Simulation summary

Calculations on Hf2Co5B4 [Fmmm] with r²SCAN yield an energy above hull of 111 meV/atom, a cohesive energy of 6.03 eV/atom, a states at Fermi level of 0.45 per eV per atom, an unenhanced Sommerfeld coefficient of 11.8 mJ/(mol K²), a density of 10.2 g/cm³ and a formation energy with spin-orbit coupling of -0.473 eV/atom. With r²SCAN, we obtain for CaCo₄B [P6/mmm] an energy above hull of 118 meV/atom, a cohesive energy of 4.57 eV/atom, a states at Fermi level of 1.06 per eV per atom, an unenhanced Sommerfeld coefficient of 15.00 mJ/(mol K²) and a density of 6.30 g/cm³.